Calculations on Mn2VO4 (Imma) with r2SCAN meta-GGA yield a crystal density of 4.85 g/cm^3, a formation energy with respect to competing phases of 6 meV/atom and an atomization energy per atom of 5.48 eV/atom.
With DFT (PBE), we obtain for Ti2AlCu (P4mm) (lattice parameters set to Ti2RuCu values) a theoretical band gap of 0.00 eV.